Computed values

Formula; Symmetry; Method; Remark; Result
Hf5ZrN4; C2/m, No. 12; r2SCAN meta-GGA; -; conventional cell volume (20 atoms) 280.0 Å³
D0c Pt3Al; -; DFT-LDA; -; conventional cell volume (16 atoms) 228.6 Å³
TiAu2Ga; P4/mmm; SevenNet-l3i5 (machine-learned potential); doubtful: it relaxed to a cell whose proportions differ from the given one's by over 8%; "conventional cell volume 69.51 Å³; number of formula units Z 1; volume per atom 17.38 Å³"
KRhSe2; P-3m1, No. 164; DFT (PBEsol); -; "conventional cell volume (4 atoms) 90.25 Å³; volume per atom 22.56 Å³"
CuPtAg4; C2/m, No. 12; r2SCAN+SOC; -; "conventional cell volume 191.5 Å³; number of formula units Z 2"
SrNiAl2O6; P-31m, No. 162; r2SCAN+U; -; "conventional cell volume 120.4 Å³; number of formula units Z 1"
rock-salt silver monobromide; -; r2SCAN meta-GGA; -; conventional cell volume (Z = 4) 193.4 Å³
ScNbSe4; C2/m; MACE-MPA-0 (machine-learned potential); -; "conventional cell volume 670.6 Å³; number of atoms in the cell 24"